When Bi1 In3 K4 O8 (space group R-3m) is calculated with DFT (r2SCAN), the shortest In–O bond length is 2.23 Å, the shortest Bi–O bond length is 2.36 Å and the shortest K–O bond length is 2.66 Å.

We ran r²SCAN+rVV10 on Al1 Cr1 Ga2 Rh4 (space group P4/mmm) and found that its magnetization M is 0.0 μB/atom.

We ran DFT (r2SCAN) on amorphous Si$_{52}$H$_{38}$O$_{10}$ (1.826 g/cc) (remark: a learned potential made the glass) and found that its static dielectric constant ε$_{0}$ is 7.415.

We ran r²SCAN+SOC on valence-band holes in 2H beta-CuSCN and found that its thermopower S with 1e+18 carriers/cm³ at 900 K is 706 μV K⁻¹, its thermopower S with 1e+19 carriers/cm³ at 900 K is 508 μV K⁻¹, its thermopower S with 1e+20 carriers/cm³ at 900 K is 312 μV K⁻¹ and its thermopower S with 1e+21 carriers/cm³ at 900 K is 132 μV K⁻¹.

When Cu1 La2 Pt2 (space group C2/m) is calculated with DFT (r2SCAN), the La-5d N(E$_{F}$) per eV per La atom is 0.71, the La-4f N(E$_{F}$) per eV per La atom is 0.069, the Pt-5d N(E$_{F}$) per eV per Pt atom is 0.17 and the Cu-3d N(E$_{F}$) per eV per Cu atom is 0.093.

We ran hybrid DFT (HSE06) on Ac1 Br1 H2 (space group P-3m1) and found that its calculated smallest direct gap is 4.31 eV, its calculated E$_{g}$^SOC is 3.71 eV and its calculated minimum direct band gap with spin-orbit coupling is 4.23 eV.

We ran DFT (r2SCAN) on Al2 As1 Hf4 Ni4 Sb1 (space group I-4) and found that its volume is 17 A^3/atom.

We ran DFT (r2SCAN) on Ba2 Ca1 Mg9 (space group R-3m) and found that its 5p-projected electron count per Ba site in the occupied bands is 6.0 and its centroid of the occupied Ba 5p PDOS (E$_{F}$ = 0) is -14.03 eV.

When Ba1 F1 La1 Se2 (space group P4/nmm) is calculated with hybrid DFT (HSE06), the high-frequency dielectric constant ε$_{∞}$ is 4.85, the refraction index is 2.20, the n$_{max}$ − n$_{min}$ is 0.063, the sub-gap reflectivity R is 0.141 and the electronic polarizability is 18.8 Å³ per formula unit.

When ordered Mg$_{0.75}$Zn$_{0.25}$O (space group I-42m) is calculated with B3PW91, the calculated lowest direct bandgap is 4.776 eV.

We ran a learned potential on amorphous SiO$_{2}$-La$_{2}$O$_{3}$ (molar ratio 89.5:10.5) and found that its volumetric mass density is 2.991 g cm⁻³, its number density of atoms is 65.748 atoms/nm³ and its ⟨CN_cation⟩ is 4.470.

When Ag2PdP2O7 (space group C2/c) is calculated with DFT (r2SCAN), the bulk modulus K is 64 GPa.